DFT results

monoclinic YPdGe2 (P21/m)
functional: DFT-r2SCAN
volume of the conventional unit cell: 155.2 Å³
number of atoms in the cell: 8

AuInMoS4 (P2)
functional: r2SCAN+rVV10
volume of the conventional unit cell (Z = 4): 618.5 Å³
volume per atom: 22.09 Å³

spinel MgCr2O4
functional: rigid-ion Morse (force field)
remark: not the ground state
volume of the unit cell: 591.0 Å³
number of formula units Z: 8
volume per atom: 10.55 Å³

monoclinic K2S5 (C2/m)
functional: MACE-MPA-0 (machine-learned potential)
cell volume V: 372.9 Å³
number of formula units Z: 2